{"compound": "cubic double perovskite Ba2ZnWO6", "method": "PBE0", "conventional cell volume (Z = 4) [Å³]": 535.6, "volume per atom [Å³]": 13.39}
{"compound": "AlMn", "space_group": "P4/mmm", "method": "DFT-PBEsol", "remark": "not the ground state", "cell volume V [Å³]": 24.85, "number of atoms in the cell": 2}
{"compound": "tetragonal Li2BeSiO4", "space_group": "I-4, No. 82", "method": "DFT-r2SCAN", "unit cell volume (Z = 2) [Å³]": 140.3}
{"compound": "LiNbO2", "space_group": "R3m", "method": "DFT (LDA)", "cell volume V (hexagonal axes) [Å³]": 110.9, "number of formula units Z": 3, "volume per atom [Å³]": 9.242}
{"compound": "Pb6S5Se", "space_group": "P-3m1", "method": "DFT-PBE", "unit cell volume (Z = 1) [Å³]": 330.3, "volume per atom [Å³]": 27.52}
{"compound": "Sc4ZrTaCo6", "space_group": "I4/mmm", "method": "MACE-MPA-0 (machine-learned potential)", "unit cell volume [Å³]": 366.7, "number of atoms in the cell": 24, "volume per atom [Å³]": 15.28}
{"compound": "M'-HoTaO4", "method": "DFT-r2SCAN", "volume of the conventional unit cell [Å³]": 145.0, "number of atoms in the cell": 12}
{"compound": "Cu3Au-type PdCu3", "method": "DFT-PBEsol", "volume of the conventional unit cell [Å³]": 48.66, "number of formula units Z": 1}